- L10 CoPd: PET-OMat-S (machine-learned potential) volume of the conventional unit cell 26.62 Å³, number of atoms in the cell 2
- NiSnGe (R-3m): r2SCAN volume of the conventional unit cell (hexagonal axes) 319.3 Å³, number of atoms in the cell 18, volume per atom 17.74 Å³
- TeO2 (C2/c): r²SCAN+rVV10 volume of the conventional unit cell (Z = 4) 183.8 Å³
- SiC (R-3m): PBE volume of the conventional unit cell (hexagonal axes, 24 atoms) 259.7 Å³
- Na2Be5Zn3P6 (Cm): PBEsol volume of the conventional unit cell 503.9 Å³, number of atoms in the cell 32
- molybdenum nickel germanide MoNiGe2 (P4mm): PBEsol volume of the conventional unit cell 59.52 Å³, number of atoms in the cell 4, volume per atom 14.88 Å³
- AuAgSn4 intermetallic (P2/m): HSE06 volume of the conventional unit cell 152.6 Å³, number of formula units Z 1, volume per atom 25.43 Å³
- Hf3Zr3Os4Tl3 (I4mm): r2SCAN volume of the conventional unit cell (Z = 2) 516.1 Å³
- Na4SnO3 (Cc): PBEsol volume of the conventional unit cell 532.6 Å³, number of atoms in the cell 32, volume per atom 16.64 Å³
- sodium molybdenum oxide Na2MoO4 (Fd-3m): r²SCAN+U volume of the conventional unit cell 746.5 Å³, number of atoms in the cell 56
- Bi2SO6 (Cmce): PBEsol volume of the conventional unit cell (36 atoms) 422.2 Å³, volume per atom 11.73 Å³
- RhBO3 (P-62c): r2SCAN volume of the conventional unit cell 191.2 Å³, number of atoms in the cell 20, volume per atom 9.560 Å³
- InGaSeTe (Ima2): PBE volume of the conventional unit cell (16 atoms) 467.3 Å³, volume per atom 29.21 Å³
- zirconium tin telluride ZrSn2Te6 (P-31m): LDA volume of the conventional unit cell (9 atoms) 272.2 Å³
- K2AuI3Br2 (P-1): HSE06 volume of the conventional unit cell (8 atoms) 327.3 Å³, volume per atom 40.91 Å³
- full-Heusler VFe2Al: PBEsol volume of the conventional unit cell 179.4 Å³, number of formula units Z 4